Task: estimate the r²SCAN result for Y6N3SeS2 (C2/m).
Answer: E above hull 31 meV atom⁻¹, cohesive energy of the solid 6.00 eV/atom, density of states at the Fermi level 0.33 per eV per atom, band-structure Sommerfeld coefficient γ_band 9.2 mJ/(mol K²) and crystallographic density Dx 5.49 g/cc

Q: What does r²SCAN give for MgInSn2 (Cmcm)?
A: The E above hull is 140 meV atom⁻¹, the cohesive energy of the solid is 2.61 eV/atom, the density of states at the Fermi level is 0.42 per eV per atom, the band-structure Sommerfeld coefficient γ_band is 4.00 mJ/(mol K²), the crystallographic density Dx is 5.88 g/cc and the formation energy with SOC is 0.043 eV/atom.

Task: estimate the r²SCAN result for CrMnRhSi (F4̄3m).
Answer: E above hull 62 meV atom⁻¹, cohesive energy of the solid 4.69 eV/atom, density of states at the Fermi level 0.38 per eV per atom, band-structure Sommerfeld coefficient γ_band 3.56 mJ/(mol K²) and crystallographic density Dx 7.74 g/cc

Q: What does r²SCAN give for CoHf₂Sn₂ (C2/m)?
A: The E above hull is 91 meV atom⁻¹, the cohesive energy of the solid is 5.10 eV/atom, the density of states at the Fermi level is 0.49 per eV per atom, the band-structure Sommerfeld coefficient γ_band is 5.80 mJ/(mol K²), the crystallographic density Dx is 11.06 g/cc and the formation energy with SOC is -0.302 eV/atom.

Q: What does r²SCAN give for Au₄Hf (Pnma)?
A: The E above hull is 0.0 meV atom⁻¹, the cohesive energy of the solid is 4.44 eV/atom, the density of states at the Fermi level is 0.31 per eV per atom, the band-structure Sommerfeld coefficient γ_band is 3.70 mJ/(mol K²), the crystallographic density Dx is 17.99 g/cc and the formation energy with SOC is -0.455 eV/atom.

Q: What does r²SCAN give for FeHf₂Pd (P4/mmm)?
A: The E above hull is 111 meV atom⁻¹, the cohesive energy of the solid is 5.72 eV/atom, the density of states at the Fermi level is 0.75 per eV per atom, the band-structure Sommerfeld coefficient γ_band is 7.04 mJ/(mol K²), the crystallographic density Dx is 12.64 g/cc and the formation energy with SOC is -0.358 eV/atom.

Q: What does r²SCAN+rVV10 give for AlBi₂Ga (I4̄2d)?
A: The E above hull is 19 meV atom⁻¹, the cohesive energy of the solid is 2.95 eV/atom, the density of states at the Fermi level is 0.003 per eV per atom, the band-structure Sommerfeld coefficient γ_band is 0.028 mJ/(mol K²), the crystallographic density Dx is 6.73 g/cc and the formation energy with SOC is 0.049 eV/atom.

Task: estimate the r²SCAN result for CoNb4C2S4 (P2/m).
Answer: E above hull 14 meV atom⁻¹, cohesive energy of the solid 6.18 eV/atom, density of states at the Fermi level 0.27 per eV per atom, band-structure Sommerfeld coefficient γ_band 6.9 mJ/(mol K²) and crystallographic density Dx 6.00 g/cc

Q: What does r²SCAN give for Ga₂MgPt₃ (P6/mmm)?
A: The E above hull is 42 meV atom⁻¹, the cohesive energy of the solid is 4.81 eV/atom, the density of states at the Fermi level is 0.23 per eV per atom, the band-structure Sommerfeld coefficient γ_band is 3.24 mJ/(mol K²), the crystallographic density Dx is 11.65 g/cc and the formation energy with SOC is -0.714 eV/atom.

Q: What does r²SCAN give for Sr2Ag4GaAl3 (P-4m2)?
A: The E above hull is 81 meV atom⁻¹, the cohesive energy of the solid is 3.13 eV/atom, the density of states at the Fermi level is 0.47 per eV per atom, the band-structure Sommerfeld coefficient γ_band is 11.0 mJ/(mol K²) and the crystallographic density Dx is 5.72 g/cc.

Q: What does r²SCAN give for Au₂CaHf (P4/mmm)?
A: The E above hull is 89 meV atom⁻¹, the cohesive energy of the solid is 4.45 eV/atom, the density of states at the Fermi level is 0.58 per eV per atom, the band-structure Sommerfeld coefficient γ_band is 5.48 mJ/(mol K²), the crystallographic density Dx is 11.77 g/cc and the formation energy with SOC is -0.661 eV/atom.

Task: estimate the r²SCAN result for CaLa₆Rh₄ (P1).
Answer: E above hull 57 meV atom⁻¹, cohesive energy of the solid 4.89 eV/atom, density of states at the Fermi level 0.66 per eV per atom, band-structure Sommerfeld coefficient γ_band 17.2 mJ/(mol K²) and crystallographic density Dx 6.85 g/cc

Q: What does r²SCAN give for La7Hf (Fm-3m)?
A: The E above hull is 133 meV atom⁻¹, the cohesive energy of the solid is 4.10 eV/atom, the density of states at the Fermi level is 1.64 per eV per atom, the band-structure Sommerfeld coefficient γ_band is 30.96 mJ/(mol K²), the crystallographic density Dx is 6.97 g/cc and the formation energy with SOC is 0.133 eV/atom.

Task: estimate the r²SCAN+rVV10 result for RbHgI6 (C2/m).
Answer: E above hull 101 meV atom⁻¹, cohesive energy of the solid 1.76 eV/atom, density of states at the Fermi level 0.11 per eV per atom, band-structure Sommerfeld coefficient γ_band 2.00 mJ/(mol K²), crystallographic density Dx 4.69 g/cc and formation energy with SOC -0.472 eV/atom

Task: estimate the r²SCAN result for CoGe₂Sm (Cmcm).
Answer: E above hull 0.0 meV atom⁻¹, density of states at the Fermi level 0.44 per eV per atom, band-structure Sommerfeld coefficient γ_band 4.20 mJ/(mol K²) and crystallographic density Dx 8.18 g/cc

Task: estimate the r²SCAN result for CoGa₂Zr (Cmcm).
Answer: E above hull 0.0 meV atom⁻¹, cohesive energy of the solid 4.54 eV/atom, density of states at the Fermi level 0.42 per eV per atom, band-structure Sommerfeld coefficient γ_band 3.96 mJ/(mol K²) and crystallographic density Dx 7.92 g/cc